Computed values

* ordered Sn0.25Si0.25Ge0.5 in P3m1, trigonal: GFN1-xTB (tight binding) conventional cell volume 102.2 Å³, number of atoms in the cell 4
* InB7N8 in Imm2, orthorhombic: r2SCAN+D3(BJ) unit cell volume 328.0 Å³, number of formula units Z 2
* Al6P3As2Sb in P3m1, trigonal: PET-MAD-S 1.6 (machine-learned potential) unit-cell volume (12 atoms) 272.4 Å³
* MgZn2S3 in P3m1, trigonal: r²SCAN unit cell volume (Z = 1) 123.1 Å³
* RbPmMo2O8 in P-3m1: r²SCAN cell volume V (12 atoms) 247.7 Å³, volume per atom 20.64 Å³
* Cr5Rh6Ga in Immm, orthorhombic: r²SCAN unit cell volume 326.4 Å³, number of formula units Z 2
* LaBS3 in P21, monoclinic: r2SCANh unit cell volume (Z = 2) 212.5 Å³, volume per atom 21.25 Å³
* Tb8MnTl3 in P63mc: GGA-PBE unit cell volume (Z = 2) 672.5 Å³